{"formula": "hexagonal Al5Mo(10-10)", "sg": "P6322", "case": "8.5 Å thin film", "xc": "DFT (r2SCAN)", "surface energy [J/m²]": 2.1}